DFT results

With the RPA on formation and cohesion (on r2SCAN's orbitals), we obtain for LiCaAs (Pnma, #62) (remark: from grey As) a ΔE$_f$^RPA of -1.18 eV/atom.
With the RPA on formation and cohesion (on r2SCAN's orbitals), we obtain for CuAuGe (Pnma, #62) a ΔE$_f$^RPA of 0.05 eV/atom and a cohesive energy in the random-phase approximation of 3.42 eV/atom.
With the RPA on formation and cohesion (on r2SCAN's orbitals), we obtain for cubic K2SiH6 (Fm-3m) a ΔE$_f$^RPA of -0.23 eV/atom.
Calculations on AgZnAl (P2$_1$/m, #11) with the RPA on formation and cohesion (on r2SCAN's orbitals) yield a ΔE$_f$^RPA of -0.03 eV/atom and a cohesive energy in the random-phase approximation of 2.38 eV/atom.